DFT results

Sn2ZrSiGe4 in No. 6; GGA-PBEsol; unit cell volume 213.4 Å³; number of atoms in the cell 8